Computed values

r2SCAN gives rhombohedral ordered Cd0.8Zn0.2Se0.4Te0.6 [R3m, rhombohedral] (on the lattice of Hg4ZnSe2Te3) a lowest zone-center optical phonon frequency (negative if imaginary) of 22.35 cm-1. PET-OMAD-S (machine-learned potential) gives SnGe2C [R3m] a lowest zone-center optical phonon frequency (negative if imaginary) of 75.38 cm-1. SOGGA gives orthorhombic AgGaRu [Pmmm, orthorhombic] a lowest zone-center optical phonon frequency (negative if imaginary) of 45.27 cm-1. PET-OMat-S+D3(BJ) (machine-learned potential) predicts that AgGeP [R3m] (on the lattice of AgSiP) has a lowest zone-center optical phonon frequency (negative if imaginary) of 45.72 cm-1. PBEsol gives rhombohedral Ba2LaO6Ta [R-3, rhombohedral] a lowest zone-center optical phonon frequency (negative if imaginary) of 32.09 cm-1, a ⟨ε∞⟩ of 4.734, a direction-averaged n(0) of 2.176 and a Δn (ne − no) of -0.032. PBEsol predicts that cubic BaIn2O4 [Fd-3m, cubic] (at 1.5 GPa) has a lowest zone-center optical phonon frequency (negative if imaginary) of 94.17 cm-1, a ⟨ε∞⟩ of 4.412, a direction-averaged n(0) of 2.100 and a Δn (ne − no) of 0.000. LDA gives tetragonal AuCa2Pd [P4/mmm, tetragonal] a lowest zone-center optical phonon frequency (negative if imaginary) of 31.96 cm-1. r2SCAN predicts that tetragonal Ag2CdTe4V [I-42m, tetragonal] has a lowest zone-center optical phonon frequency (negative if imaginary) of 32.75 cm-1. PBEsol gives trigonal HIrS2 [P3m1, trigonal] a lowest zone-center optical phonon frequency (negative if imaginary) of 307.5 cm-1, a ⟨ε∞⟩ of 10.35 and a direction-averaged n(0) of 3.217. PBEsol predicts that cubic GaO6PSr2 [Fm-3m, cubic] has a lowest zone-center optical phonon frequency (negative if imaginary) of 98.63 cm-1 and a Δn (ne − no) of 0.000. r2SCAN predicts that RbAgH2Cl4 [I222] (on the lattice of RbAgH2Br4) has a lowest zone-center optical phonon frequency (negative if imaginary) of -87.33 cm-1, a ⟨ε∞⟩ of 2.457 and a direction-averaged n(0) of 1.567. HSE06 gives rhombohedral Cu3K3P2 [R-3m, rhombohedral] a lowest zone-center optical phonon frequency (negative if imaginary) of 76.39 cm-1. SevenNet-0 (machine-learned potential) predicts that tetragonal Al4Cr5Si [P4/mmm, tetragonal] has a lowest zone-center optical phonon frequency (negative if imaginary) of 85.34 cm-1. BEEF-vdW gives D022 Al3Ta [I4/mmm, tetragonal] a lowest zone-center optical phonon frequency (negative if imaginary) of 158.3 cm-1. r2SCAN predicts that tetragonal CGa2Ti6 [P4/mmm, tetragonal] (+1% uniaxial strain along [001]) has a lowest zone-center optical phonon frequency (negative if imaginary) of 138.2 cm-1. MACE-MPA-0 (machine-learned potential) predicts that La2LuAg [I4/mmm] has a lowest zone-center optical phonon frequency (negative if imaginary) of 41.32 cm-1.